First-principles data

F5 Mo1 N2 [Immm] by r2SCAN+U+rVV10 -> conventional cell volume (16 atoms) 256.5 Å³
As1 Hf1 Sc1 [P4/nmm] by PET-OMAD-S (machine-learned potential) -> unit-cell volume (Z = 2) 116.4 Å³
Cu1 In2 [Fm-3m] by PET-OMat-S (machine-learned potential) -> unit-cell volume (12 atoms) 258.5 Å³
FeNi2Al3 [P4/mmm] by PET-OMat-S (machine-learned potential) -> unit-cell volume 71.46 Å³, number of formula units Z 1